Computed values

| Formula | Space group | Method | Result |
|---|---|---|---|
| K2TeBr4I2 | I4/mmm | HSE | volume of the conventional unit cell (Z = 2) 698.6 Å³; volume per atom 38.81 Å³ |
| Li2Au3 | P4/m | DFT-LDA | unit cell volume (Z = 2) 148.5 Å³ |
| Hf5TiIn2 | C222 | HSE | volume of the unit cell 343.1 Å³; number of formula units Z 2; volume per atom 21.44 Å³ |
| Pt2InZn | Pmmm | SCAN | volume of the unit cell 61.89 Å³; number of formula units Z 1 |
| Li2MnGeO4 | Pmn21 | r2SCAN+U | volume of the conventional unit cell 178.1 Å³; number of formula units Z 2 |
| Ag2HgI4 | I-42m | PET-MAD-S 1.6 (machine-learned potential) | cell volume (Z = 2) 535.1 Å³; volume per atom 38.22 Å³ |
| Sc2PdCu2 | I4/mmm | r²SCAN | conventional cell volume (10 atoms) 160.8 Å³ |
| CaRu2BSn2 | P4/mmm | HSE | unit-cell volume (6 atoms) 109.4 Å³; volume per atom 18.23 Å³ |
| Rb5US6 | C2/m | r2SCAN+rVV10 | volume of the unit cell 775.0 Å³; number of formula units Z 2 |
| Rb4TeSe | P4/mmm | r²SCAN | conventional cell volume 286.0 Å³; number of atoms in the cell 6 |
| Pt6Te3Se | R3 | HSE | volume of the unit cell (hexagonal axes) 613.5 Å³; number of atoms in the cell 30; volume per atom 20.45 Å³ |
| SrV2O6 | P-31m | TM | cell volume 115.1 Å³; number of atoms in the cell 9 |
| BeCdSn2SbAs3 | Cm | r²SCAN | unit cell volume 424.0 Å³; number of atoms in the cell 16 |
| ScRbO2 | R-3m | HSE | conventional cell volume (hexagonal axes, 12 atoms) 176.7 Å³ |
| AlOCl | Pmmn | PBE+D3 | volume of the conventional unit cell (6 atoms) 90.52 Å³ |
| Ca2MgP2 | Cmc21 | r²SCAN | unit cell volume (Z = 4) 471.4 Å³; volume per atom 23.57 Å³ |
| TiMo2 | P-3m1 | EAM (force field) | cell volume V 48.98 Å³; number of formula units Z 1; volume per atom 16.33 Å³ |
| MgSb2Se4 | Fd-3m | r2SCAN+rVV10 | conventional cell volume (56 atoms) 1566 Å³; volume per atom 27.97 Å³ |
| Li2Cr2O7 | C2/c | r²SCAN | unit-cell volume 568.9 Å³; number of formula units Z 4; volume per atom 12.93 Å³ |
| LaYTaNbO8 | P2 | GGA-PBEsol | unit cell volume 153.6 Å³; number of formula units Z 1 |
| SrScO | P4/nmm | r²SCAN | unit cell volume (36 atoms) 957.2 Å³ |
| Cs2Pb2Cl5F | Amm2 | PET-MAD-S 1.6 (machine-learned potential) | unit cell volume (Z = 2) 661.3 Å³ |
| HfTiGe2O8 | Cm | MACE-MPA-0 (machine-learned potential) | cell volume 286.4 Å³; number of atoms in the cell 24; volume per atom 11.93 Å³ |
| SiSe2 | C2221 | HSE | conventional cell volume 693.8 Å³; number of formula units Z 8 |